First-principles data

Cs5CuSb2 [R-3m] by MACE-MPA-0+D3(BJ) (machine-learned potential) => volume of the unit cell (hexagonal axes) 1027 Å³, number of atoms in the cell 24
Ti4MoCN2 [P-6m2] by GFN1-xTB (tight binding) => unit cell volume 94.91 Å³, number of atoms in the cell 8
NbMoS4 [P-6m2] by LDA => volume of the conventional unit cell (Z = 1) 105.3 Å³
ordered Be3As0.5P1.5 [P-3m1] by r²SCAN => unit cell volume (10 atoms) 138.6 Å³
PtAg [P-6m2] by TPSS => volume of the conventional unit cell 32.04 Å³, number of formula units Z 1, volume per atom 16.02 Å³
RuCu3Al4 [Cmmm] by GGA-PBEsol => cell volume (16 atoms) 206.9 Å³, volume per atom 12.93 Å³
Sr2La4Bi3O2 [I4/mmm] by r2SCAN+rVV10 => conventional cell volume 653.0 Å³, number of formula units Z 2, volume per atom 29.68 Å³
YInOSe2 [P4/nmm] by GGA-PBEsol => unit cell volume (Z = 2) 207.2 Å³
Ti2PoO6 [C2/c] by HSE => unit cell volume 432.0 Å³, number of atoms in the cell 36
Ti2Si3C3Sn2 [R3m] by GGA-PBEsol => volume of the conventional unit cell (hexagonal axes, Z = 3) 458.8 Å³
Be4In5Ir3S16 [P-1] by r2SCANh => cell volume 526.7 Å³, number of formula units Z 1
Ho2Si4CN6 [P2_1/c] by r²SCAN => volume of the conventional unit cell 601.6 Å³, number of formula units Z 4, volume per atom 11.57 Å³
Sc3Be2Si4 [P-62m] by r²SCAN => cell volume (Z = 1) 139.4 Å³
rock-salt LaSb by r2SCAN+rVV10 => conventional cell volume (8 atoms) 279.1 Å³
Nb2V3Cr [Cmmm] by GGA-PBEsol => unit cell volume (Z = 2) 170.6 Å³
ordered Mg0.5Zn0.5Te [R3m] by GGA-PBEsol => cell volume V (hexagonal axes) 365.6 Å³, number of atoms in the cell 12
Li5Tl2 [R-3m] by r²SCAN => unit cell volume (hexagonal axes, 21 atoms) 389.1 Å³
MgHg4Se5 [I-4m2] by PET-MAD-S 1.6+D3(BJ) (machine-learned potential) => volume of the conventional unit cell 571.3 Å³, number of formula units Z 2
CrTe2 [Pa-3] by HSE (remark: doubtful) => conventional cell volume (Z = 4) 320.9 Å³
BaZn [Cmcm] by MACE-MPA-0 (machine-learned potential) (remark: doubtful: it relaxed to a cell whose proportions differ from the given one's by over 8%) => unit cell volume 286.4 Å³, number of atoms in the cell 8
N-Nb2O5 [C2/m] by GGA-PBEsol => volume of the unit cell 1573 Å³, number of formula units Z 16
WFeBi2 [P-3m1] by r2SCAN+rVV10 => volume of the unit cell (Z = 20) 1979 Å³
Fr4Cu3F10 [C2/m] by r²SCAN => conventional cell volume 651.8 Å³, number of formula units Z 2
ordered Zn0.25Hg0.75Te [P-43m] by r²SCAN (remark: doubtful) => unit-cell volume 269.4 Å³, number of atoms in the cell 8, volume per atom 33.67 Å³